At the r2SCAN level, LaRh4H6 (P-6m2) shows a unit cell volume (11 atoms) of 110.4 Å³ and a volume per atom of 10.04 Å³.
According to r2SCAN, B2 NiAl (Pm-3m) has a cell volume (Z = 1) of 23.42 Å³.
According to r2SCAN, Fe2VAl (R3m) has a cell volume V (hexagonal axes) of 681.0 Å³, a number of formula units Z of 15 and a volume per atom of 11.35 Å³.
According to r2SCAN, tetragonal Mo5Si3 (I4/mcm) has a unit cell volume (32 atoms) of 455.0 Å³.
According to r2SCAN+U+rVV10, C3H4FeO5 (Pc) has a unit-cell volume (52 atoms) of 513.8 Å³ and a volume per atom of 9.880 Å³.
At the r2SCAN level, Ce2MnIr4As3 (P-4m2) (remark: not the ground state; doubtful: the cell isn't fully relaxed) shows a unit cell volume (Z = 1) of 180.3 Å³.
According to r2SCAN, InAlSe3 (Cc) has a volume of the conventional unit cell (20 atoms) of 554.8 Å³.
According to LDA, InBiO4 (Cmmm) has a cell volume V (Z = 2) of 157.3 Å³.
According to PBEsol, BaVSe3 (Pm-3m) has a volume of the unit cell of 119.6 Å³ and a number of formula units Z of 1.
At the HSE06 level, γ-TiAl (P4/mmm) shows a unit cell volume (2 atoms) of 32.06 Å³.
According to r2SCAN, Ge2N2O (Imm2) has a conventional cell volume (Z = 2) of 137.8 Å³ and a volume per atom of 13.78 Å³.
According to r2SCAN, Sm4IrTl (F-43m) has a volume of the unit cell (96 atoms) of 2691 Å³ and a volume per atom of 28.03 Å³.
At the r2SCAN level, KPO3 (P212121) shows a unit cell volume (20 atoms) of 320.8 Å³.
According to PET-OMat-S (machine-learned potential), zinc-blende GaN (F-43m) has a unit cell volume of 94.06 Å³ and a number of atoms in the cell of 8.
At the PBEsol level, HgPb3Te4 (Pm-3m) shows a unit-cell volume (8 atoms) of 255.4 Å³.
At the r2SCAN level, HgZnSTe (Cm) shows a unit cell volume of 432.3 Å³ and a number of formula units Z of 4.
According to r2SCAN, CoNi8 (I4/mmm) has a unit cell volume (18 atoms) of 189.4 Å³.
According to r2SCAN, SnSi7 (P-4m2) has a unit cell volume of 173.6 Å³ and a number of atoms in the cell of 8.
At the r2SCAN level, Ta6MoFe (I4/mmm) shows a unit cell volume (Z = 2) of 268.8 Å³.
According to r2SCAN+D4, Sb2Te2Se (R3m) has a unit cell volume (hexagonal axes) of 934.2 Å³ and a number of formula units Z of 6.
At the r2SCAN level, Mg2Y3Sn (P-3m1) shows a unit cell volume (6 atoms) of 160.3 Å³.
According to r2SCAN, Fe(IO3)3 (P63) has a volume of the conventional unit cell (Z = 2) of 381.9 Å³.
According to LDA, ordered BaS0.5Te0.5 (R-3m) has a conventional cell volume (hexagonal axes, 12 atoms) of 427.1 Å³.
According to PBE, TiTaAlC (P-3m1) has a volume of the unit cell (Z = 2) of 114.0 Å³ and a volume per atom of 14.25 Å³.